DFT results

MACE-MPA-0 (machine-learned potential) gives intermetallic Sr2Ga2Bi (space group Cmmm) a frequency of the lowest Γ-point optical mode (negative values denote imaginary frequencies) of 48.31 1/cm.

r²SCAN+rVV10 predicts that the potassium gadolinium cadmium telluride KGdCdTe3 (space group Cmcm) has an E_hull of 18 meV/atom, a cohesive energy per atom of 3.59 eV atom⁻¹, a density of 5.61 g/cm3 and a SOC-corrected formation energy of -1.240 eV atom⁻¹.